Simulation summary

PBEsol predicts that CoAl₂SO₈ (No. 65) (+1.6% equibiaxial strain in (001)) has an electronic density of states near the Fermi level (within about 0.4 eV) of 0.259 states/eV per atom, an electron spin polarization in an energy window around E_F of -58.54 %, a maximum site-projected spin moment of 0.663 μ_B and an average in-plane stress (tensile positive) of 6.047 GPa.
r2SCAN predicts that D022 TaAl3 (I4/mmm) has a V_zz(Ta) of -22.9 ×10²¹ V/m², an electric field gradient asymmetry η at the tantalum nucleus of 0.00, an absolute value of eQV_zz/h at the tantalum nucleus of 1759 MHz and a highest-frequency Ta NQR line of 377 MHz.
r2SCAN with HSE06 band edges predicts that chromium incorporated on the germanium sublattice (Cr_Ge) in CaGe₄O₉ (No. 5) (4c site at fractional coordinates (0.22, 0.29, 0.32), growth optimized for forming this defect) has a defect formation energy at the valence band maximum (q = +3) of -3.11 eV, a defect formation energy at the valence band maximum (q = +2) of -3.58 eV and a defect formation energy at the valence band maximum (q = -1) of 5.15 eV.
r2SCAN with HSE06 band edges predicts that a vacant sodium site (Va_Na) in NaPO₃ (No. 2) (Wyckoff 2i, at 0.06 0.25 0.28 in direct coordinates) (remark: further charges may be stable) has an emission linewidth at 300 K for electron capture by the 0 charge state of 0.92 eV.
r2SCAN predicts that W3Mn3B4 (Amm2) has a formation energy per atom of -0.4 eV atom⁻¹.
r2SCAN predicts that amorphous Zr29Y27Cu22Ti22 (remark: a learned potential made the glass) has a constant-volume specific heat (harmonic approximation, 500 K) of 0.328 J g⁻¹ K⁻¹ and a constant-volume specific heat (harmonic approximation, 600 K) of 0.329 J g⁻¹ K⁻¹.
r2SCAN+SOC gives TaH₂ (No. 225) a calculated energy band gap of 0.0 eV.
r2SCAN+rVV10 with HSE06 band edges gives Te on Mo's site in In2MoO4(TeO3)2 (P21/c) (in the growth that favours it most) (remark: further charges may be stable) a defect formation energy at the valence band maximum (q = -2) of 6.50 eV and a defect formation energy at the valence band maximum (q = -3) of 9.64 eV.
r2SCAN predicts that Ba₃PdCu (No. 11) has a formation energy per atom of -0.2 eV atom⁻¹.
r2SCAN+rVV10 with HSE06 band edges predicts that Pt₃Te₄(0001) [R3̄m] on MgB₇(001) [Imma] (remark: this method failed a lab check: a barrier's change between two metals on one substrate) has a Schottky barrier to the conduction band of 0.52 eV and a Schottky barrier to the valence band of 1.63 eV.
HSE06 predicts that Zn vacancy in Ba3ZnON2 (P4/mmm) has a charge-state transition level (3+/2+) referenced to the VBM of 0.57 eV and a charge-state transition level (3+/2+) under the CBM of 0.72 eV.
r2SCAN predicts that Rb2AmTa2O7 (I4/mmm) has a DOS at the Fermi level of 0.22 per eV per atom.